Calculated properties

Task: estimate the PBEsol+DMFT result for hexagonal V2WB6(10-10) surface [P6/mmm] (4.5 Å thick layer).
Answer: electronic heat capacity coefficient γ 7.830 mJ/(mol K²)